| Compound | Symmetry | Method | Heat capacity at constant volume (50 K) [J/(mol K)] | Heat capacity at constant volume (100 K) [J/(mol K)] | Heat capacity at constant volume (200 K) [J/(mol K)] | Heat capacity at constant volume (298 K) [J/(mol K)] | Heat capacity at constant volume (600 K) [J/(mol K)] | Heat capacity at constant volume (1000 K) [J/(mol K)] |
|---|---|---|---|---|---|---|---|---|
| Ba$_{2}$Mg$_{3}$H$_{10}$ | C2/m | DFT (r2SCAN) | 40 | 81 | 136 | 189 | 292 | 339 |